1. rhombohedral MgV2O4 in No. 160: r²SCAN (remark: not the ground state) energy of formation -2.76 eV per atom
2. rhombohedral Ba2BiSbO6: rSCAN (remark: doubtful: it includes the strain energy of another functional's geometry) energy of formation -2.31 eV per atom
3. rhombohedral ordered Sn0.125Ge0.875Te in No. 160: r2SCAN+rVV10 energy of formation -0.07 eV per atom
4. monoclinic ordered In0.75Al0.25N in No. 8: HSE energy of formation -0.26 eV per atom
5. orthorhombic NaOs2O2Br6 in No. 71: r2SCAN+rVV10 energy of formation -0.77 eV per atom
6. monoclinic Na2GeS3 in No. 14: GGA-PBEsol energy of formation -0.86 eV per atom
7. tetragonal RuCo4Ga3 in No. 123: PET-OMat-S (machine-learned potential) energy of formation -0.13 eV per atom
8. monoclinic Co2PtNi2 in No. 12: GGA-PBEsol energy of formation -0.04 eV per atom
9. triclinic Ni4TaNb4Sb3O24 in No. 2: r2SCAN+U energy of formation -2.27 eV per atom
10. orthorhombic Y2IrSn6 in No. 65: r²SCAN energy of formation -0.52 eV per atom
11. monoclinic SrCuScS3 in No. 11: r²SCAN energy of formation -1.85 eV per atom
12. cubic Ca6HfSe2S6 in No. 225: rev-vdW-DF2 energy of formation -2.14 eV per atom
13. trigonal RbCuAlF6 in No. 149: MS-B86bl energy of formation -2.60 eV per atom
14. rhombohedral CaMg3Zn8 in No. 160: r²SCAN energy of formation -0.19 eV per atom
15. InScTl2Se4 in P2/m: PET-OMat-S (machine-learned potential) energy of formation -0.87 eV per atom
16. hexagonal cadmium telluride (CdTe) in No. 181: r²SCAN energy of formation -0.47 eV per atom [expt.: CdTe (F-43m): formation enthalpy -0.479 eV/atom (single crystal, 298 K)]
17. CaTiPb2O6 in F-43m: DFT-LDA (remark: doubtful: it includes the strain energy of another functional's geometry) energy of formation -2.20 eV per atom
18. tetragonal Cs4PuO5 in No. 79: r2SCAN+U energy of formation -2.11 eV per atom
19. tetragonal Li2CaPbF8 in No. 82: r²SCAN energy of formation -3.03 eV per atom
20. monoclinic Mn3O5F in No. 12: r2SCAN+U energy of formation -1.98 eV per atom
21. scheelite-type yttrium orthovanadate: r²SCAN energy of formation -3.27 eV per atom
22. trigonal CaZn2P2 in No. 164: r²SCAN energy of formation -0.85 eV per atom
23. HfZrV2Ge2 in I4mm: HSE energy of formation -0.77 eV per atom
24. Y6C2NS3 in C2/m: r²SCAN energy of formation -1.75 eV per atom